Calculated properties

(11-20) Al4MnNi3 surface [No. 166] by r²SCAN -> work function φ 4.50 eV
(001) HoSe2 surface [No. 129], terminated by Se over Ho by r²SCAN -> work function φ 5.25 eV
(332) BeFe2 surface [No. 140] by r²SCAN -> work function φ 4.44 eV
(11-21) DyInPd surface [No. 189], terminated by PdIn over Dy by r²SCAN -> work function φ 4.06 eV
(01-12) B36Sc17V surface [No. 166] by r²SCAN -> work function φ 3.74 eV
(101) Fe2Pt5 surface [No. 15] by r²SCAN -> work function φ 4.85 eV
(010) B3CaLi2 surface [No. 63] by r2SCAN+rVV10 -> work function φ 2.76 eV
CaCoAsH [P4/nmm], (101) surface by r²SCAN -> work function φ 4.11 eV
(001) CuSb3Zr2 surface [No. 115] by r²SCAN -> work function φ 4.66 eV
(10-10) AlGaPt4Sc2 surface [No. 164], terminated by a half-occupied layer of GaAl over ScPt2 by r²SCAN -> work function φ 4.14 eV
(001) ThCr2Si2-type As2Ni2Pr surface [No. 139], terminated by a half-occupied layer of Pr over As by r²SCAN -> work function φ 2.33 eV
(001) Ca3Cu4Ga4 surface [No. 217], 11.1 Å slab by HISS -> work function φ 4.27 eV